Within HSE, vacancy-assisted diffusion of substitutional selenium on sulfur sites in zinc-blende ZnS (q=0) (remark: The r2SCAN search in 64 sites also met a path whose top is at only about 2.9 eV; The lowest form's or the saddle's largest moves, in the smaller cell and then in HSE06, add up to over 0.8 Å, so HSE06's value is less sure) is found to have a 3D migration barrier of 3.29 eV and a highest transition-state energy among solute hops of 2.82 eV.
Hydrogen hopping between interstitial positions in zircon-type HfSiO4 (q=+1) was studied in r²SCAN (remark: this method missed its lab check), where its activation energy for migration along [0 0 1] equals 0.38 eV.
Within HSE, chlorine hopping between interstitial positions in bulk 2H-MoS2 (q=-1) (remark: r2SCAN's barrier changed by -0.26 eV from the smaller supercell to the larger, so it may not be converged in the cell's size) is found to have a migration energy barrier Em parallel to the (0 0 1) plane of 1.27 eV.
Copper hopping between interstitial positions in ordered zinc-blende SiGe (q=+1) was studied in r²SCAN (remark: The lowest form's or the saddle's largest moves, in the smaller cell and then in HSE06, add up to over 0.8 Å, so HSE06's value is less sure), where its 3D migration barrier equals 0.18 eV.